{"formula": "Na2MoSe4", "sg": "P-62m, No. 189", "xc": "PBE", "volume of the unit cell (21 atoms) [Å³]": 497.1}
{"formula": "cubic SnTiO3", "xc": "MACE-MPA-0 (machine-learned potential)", "unit cell volume (Z = 1) [Å³]": 61.33, "volume per atom [Å³]": 12.27}
{"formula": "W8Al3C", "sg": "P422, No. 89", "xc": "BEEF-vdW", "conventional cell volume [Å³]": 175.5, "number of atoms in the cell": 12}
{"formula": "Ca2AuC8", "sg": "C2/m, No. 12", "xc": "r2SCAN", "cell volume [Å³]": 312.4, "number of atoms in the cell": 22}
{"formula": "Hf3Ru4Zn", "sg": "R-3m, No. 166", "xc": "PET-OMat-S (machine-learned potential)", "conventional cell volume (hexagonal axes) [Å³]": 388.5, "number of atoms in the cell": 24}
{"formula": "chromium antimonate", "sg": "Cmmm, No. 65", "xc": "r2SCAN+U", "unit cell volume (Z = 2) [Å³]": 129.6}
{"formula": "Ag3Cl2Br", "sg": "P-6m2, No. 187", "xc": "MACE-MPA-0 (machine-learned potential)", "unit-cell volume [Å³]": 140.0, "number of formula units Z": 1, "volume per atom [Å³]": 23.33}
{"formula": "Pd2Au2Al", "sg": "I4/mmm", "xc": "LDA", "volume of the unit cell (10 atoms) [Å³]": 149.4}
{"formula": "Ga3P3Te4Se2", "sg": "P-1, No. 2", "xc": "HSE06", "volume of the conventional unit cell [Å³]": 281.2, "number of atoms in the cell": 12}
{"formula": "calcium hafnate", "sg": "Imma, No. 74", "xc": "r2SCAN", "conventional cell volume (20 atoms) [Å³]": 257.4, "volume per atom [Å³]": 12.87}
{"formula": "BaAlSi", "sg": "P-6m2, No. 187", "xc": "r2SCAN", "unit-cell volume (15 atoms) [Å³]": 417.9}
{"formula": "triclinic zinc molybdate", "xc": "PBE0", "unit cell volume [Å³]": 526.0, "number of formula units Z": 6, "volume per atom [Å³]": 14.61}
{"formula": "FeCo14Zn", "sg": "Amm2, No. 38", "xc": "r2SCAN", "cell volume V [Å³]": 350.4, "number of formula units Z": 2}
{"formula": "Rh2Co3Cu3Al8", "sg": "Pmm2, No. 25", "xc": "PBEsol", "volume of the conventional unit cell [Å³]": 197.5, "number of atoms in the cell": 16, "volume per atom [Å³]": 12.35}
{"formula": "NaNiSn", "sg": "Pnma, No. 62", "xc": "r2SCAN", "unit cell volume (12 atoms) [Å³]": 231.4, "volume per atom [Å³]": 19.28}
{"formula": "Na2Be2PAs", "sg": "P-6m2, No. 187", "xc": "rSCAN", "unit cell volume [Å³]": 107.5, "number of formula units Z": 1}